| crystal | space group | functional | phonon energy below which half of the resistivity at 77 K lies [meV] |
|---|---|---|---|
| ZrNi4Zn | F-43m | r²SCAN | 13 |